Cu<sub>8</sub>Au<sub>2</sub>Ge (C2/m); DFT-r2SCAN; ε<sub>2</sub> at 3 eV excluding the intraband (Drude) term 8.2; ε<sub>2</sub> at 5 eV excluding the intraband (Drude) term 5.6
ZrFe2Al (Immm); MACE-MPA-0 (machine-learned potential); longitudinal sound velocity v<sub>l</sub> (polycrystalline) 5.966 km/s; aggregate shear-wave velocity V<sub>S</sub> 3.458 km/s; Debye temperature from elastic constants 472.6 K
Mg<sub>5</sub>Ga (Amm2); DFT-r2SCAN; Ga 4s electron count per atom (filled states) 1.7; band center ε_4s − E<sub>F</sub> of occupied Ga states -5.98 eV; Ga 4p electron count per atom (filled states) 3.3; band center ε_4p − E<sub>F</sub> of occupied Ga states -2.78 eV
Hf<sub>4</sub>NiPt (I422); DFT-r2SCAN; PDOS(E<sub>F</sub>) of hafnium 5d orbitals per eV per atom of Hf 0.86; PDOS(E<sub>F</sub>) of nickel 3d orbitals per eV per atom of Ni 0.28; PDOS(E<sub>F</sub>) of platinum 5d orbitals per eV per atom of Pt 0.14
Y<sub>2</sub>Sc<sub>3</sub>GaN<sub>6</sub> (Pm); PET-OMAD-S (machine-learned potential); enthalpy of formation -1.63 eV/atom
Sc4Pb5Ge3 (Cm); BLYP (remark: doubtful: it includes the strain energy of another functional's geometry); enthalpy of formation -0.13 eV/atom
ZrTa<sub>2</sub>Co<sub>9</sub> (R-3m); DFT-r2SCAN; nearest-neighbour Co–Co distance 2.36 Å; NN Ta–Co separation 2.74 Å; NN Zr–Co separation 2.75 Å
Ba<sub>2</sub>Zn<sub>4</sub>In<sub>3</sub>Sn (P-4m2); DFT-r2SCAN; unscreened plasma frequency 4.76 eV; RMS Fermi velocity 7.45 ×10⁵ m/s; ρ<sub>0λ</sub> product 16.8 ×10⁻¹⁶ Ω m²; min. plasma freq. 3.40 eV; maximum plasma energy ħω_p 5.31 eV; product of bulk resistivity and mean free path (ρ<sub>0λ</sub>) along the optimal axis 13.4 ×10⁻¹⁶ Ω m²